DFT results

- WMo3S7Se (space group P3m1): rVV10 volume 18.9 Å³ per atom
- Ca2Pt7AlSi3 (calcium platinum aluminum silicide) (space group I-4m2, No. 119): r²SCAN colour CIELAB (L*) 81, colour CIELAB (a*) -1, colour CIELAB (b*) 4, colour CIELAB (C*) 4
- glassy Ge–Se (38 at.% Ge and 62 at.% Se): a learned potential density 4.279 g/cm³, number density 33.661 atoms/nm³, mean coordination 2.768
- PbBiPuO6 (lead bismuth plutonium oxide) (space group P-31c, No. 163): r2SCAN+U net moment 0.00 μB per atom
- LaNpN3 (lanthanum neptunium nitride) (space group Pnma, No. 62): r²SCAN mean electron mass 1.20 electron masses
- CsTlSnO3 (cesium thallium tin oxide) (space group C2/c, No. 15): r²SCAN energy above hull 99 meV/atom, cohesive energy 3.85 eV/atom, density 6.30 g/cm³, formation energy with spin-orbit coupling -1.395 eV/atom
- W(110) on LaAlO3(10−14) (rhombohedral perovskite structure): r2SCAN+rVV10 with HSE06 band edges electron barrier 1.41 eV
- KNa2LiBr4 (potassium sodium lithium bromide) (space group Cmcm, No. 63): r2SCAN+rVV10 distance to the next valence band 0.00 eV